r2SCAN meta-GGA gives MgMn₂Zn (F4̄3m, No. 216) a unit cell volume of 246.1 Å³, a number of formula units Z of 4 and a volume per atom of 15.38 Å³. r2SCAN meta-GGA gives Mn3Ga2O8 (C2/m) a cell volume V of 275.1 Å³ and a number of formula units Z of 2. r2SCAN meta-GGA gives fcc Co a unit cell volume (4 atoms) of 43.40 Å³. AM05 gives Sn2Ge5Si (Pm) a cell volume of 413.6 Å³ and a number of formula units Z of 2. MACE-MPA-0 (machine-learned potential) gives Ag₂Cl₆LiSc (Fm3̄m, No. 225) a unit cell volume (40 atoms) of 940.1 Å³. r²SCAN-L gives AlGaAsSb (Cc) a unit-cell volume of 413.4 Å³ and a number of formula units Z of 4. DFT-LDA predicts that hexagonal WO3 (P6/mmm) has a cell volume V (Z = 3) of 176.6 Å³ and a volume per atom of 14.71 Å³. DFT (PBEsol) gives ordered Ba₀.₅Sr₀.₅ZrO₃ (Amm2, No. 38) a volume of the conventional unit cell (20 atoms) of 287.8 Å³. r²SCAN+rVV10 gives Br₆NbTe₃ (P1̄, No. 2) a cell volume V (20 atoms) of 638.4 Å³. DFT (PBEsol) predicts that YC2 (P6/mmm) has a cell volume of 28.96 Å³, a number of atoms in the cell of 3 and a volume per atom of 9.655 Å³. MACE-MPA-0 (machine-learned potential) gives Al₂O₃ (P6₃/mmc, No. 194) a conventional cell volume of 93.12 Å³ and a number of formula units Z of 2. DFT (PBEsol) predicts that MgZr₇ (Immm, No. 71) has a conventional cell volume of 358.3 Å³ and a number of atoms in the cell of 16.